DFT results

| formula | space group | functional | result |
|---|---|---|---|
| Ac2O2(O2) | C2/m | r2SCAN | valence-band separation E_v1 − E_v2 0.16 eV |
| LuWO4Cl | P-1, triclinic | r2SCAN | W–O nearest-neighbor distance 1.76 Å; Lu–O nearest-neighbor distance 2.21 Å; Lu–Cl nearest-neighbor distance 2.68 Å |
| Ga4GeSb2Se | I-42m, tetragonal | r2SCAN+rVV10 | average Bader volume per Ga atom 19.5 Å³; average Bader volume per Ge atom 26.7 Å³; average Bader volume per Sb atom 35.4 Å³; average Bader volume per Se atom 32.0 Å³ |
| orthorhombic Sr2Si(100)/hexagonal CaIn2P2(0001) interface | - | r2SCAN+rVV10 | W_sep 1.59 J/m²; shortest interatomic distance across the interface 2.49 Å; interface dipole (ID) -2.50 eV |